DFT results

formula; symmetry; theory; remark; result
TlAc(SeO4)2; No. 12; r2SCAN meta-GGA; -; "volume of the conventional unit cell 439.4 Å³; number of formula units Z 2"
CdZnInSbTe2; Cm; r²SCAN+rVV10; -; "volume of the conventional unit cell 389.6 Å³; number of formula units Z 2"
sodium hexafluoroniobate (NaNbF6); No. 225; r2SCAN meta-GGA; -; "volume of the conventional unit cell 581.8 Å³; number of formula units Z 4"
alpha-GeTe; R3m; PET-OMAD-S (machine-learned potential); -; "volume of the conventional unit cell (hexagonal axes) 156.6 Å³; number of formula units Z 3"
CuGaF4; No. 14; r²SCAN+D4; -; "volume of the conventional unit cell 155.3 Å³; number of formula units Z 2; volume per atom 12.94 Å³"
XeF2; I4/mmm; DFT-LDA; -; volume of the conventional unit cell (Z = 2) 110.4 Å³
RuGa2; P4/mmm; GGA-PBEsol; -; "volume of the conventional unit cell 49.68 Å³; number of formula units Z 1"
MgZnSe2; No. 8; HISS; -; "volume of the conventional unit cell 390.4 Å³; number of atoms in the cell 16"
AgCuCdSiS4; No. 82; Hartree-Fock; doubtful: it relaxed to a cell whose proportions differ from the given one's by over 8%; "volume of the conventional unit cell 381.7 Å³; number of formula units Z 2; volume per atom 23.85 Å³"
SrAu4Bi4; No. 87; PET-OMat-S (machine-learned potential); -; "volume of the conventional unit cell (Z = 2) 509.9 Å³; volume per atom 28.33 Å³"
AgBI4; I-4; r²SCANh; -; "volume of the conventional unit cell 448.1 Å³; number of atoms in the cell 12; volume per atom 37.34 Å³"
orthorhombic iodine; No. 64; PET-MAD-S 1.6+D3(BJ) (machine-learned potential); -; "volume of the conventional unit cell 323.2 Å³; number of atoms in the cell 8"
PdCu2; No. 12; GGA-PBEsol; -; volume of the conventional unit cell (Z = 4) 149.9 Å³
Gd4NS3Cl3; No. 186; r2SCAN meta-GGA; -; "volume of the conventional unit cell 484.0 Å³; number of formula units Z 2"
La2NiZnSb4; No. 115; GGA-PBE; -; "volume of the conventional unit cell 205.4 Å³; number of atoms in the cell 8; volume per atom 25.68 Å³"
wurtzite copper(I) chloride; -; PET-OMAD-S (machine-learned potential); -; "volume of the conventional unit cell (4 atoms) 73.86 Å³; volume per atom 18.46 Å³"
MgAlIn2; F222; GGA-PBEsol; -; "volume of the conventional unit cell 348.3 Å³; number of formula units Z 4"
lanthanum tantalate (LaTaO4); No. 61; HSE06 hybrid DFT; -; "volume of the conventional unit cell 663.8 Å³; number of formula units Z 8"
BaAuSn2Ge; I4mm; WC; -; "volume of the conventional unit cell 258.5 Å³; number of formula units Z 2"
Cd4AsSe2I; No. 121; HSE06 hybrid DFT; -; volume of the conventional unit cell (Z = 2) 501.5 Å³
LaTaNi2Si2; No. 164; r2SCAN meta-GGA; -; "volume of the conventional unit cell 102.1 Å³; number of atoms in the cell 6"
C12H9NO3; No. 2; r²SCAN+rVV10; -; "volume of the conventional unit cell 488.5 Å³; number of atoms in the cell 50; volume per atom 9.770 Å³"
YScN2; P4/mmm; DFT-LDA; -; "volume of the conventional unit cell (4 atoms) 49.82 Å³; volume per atom 12.46 Å³"
bertrandite Be4Si2O7(OH)2; -; PBEsol, at 300 K with vibrations, on the crystal relaxed again in that; -; volume of the conventional unit cell (Z = 4) 615.4 Å³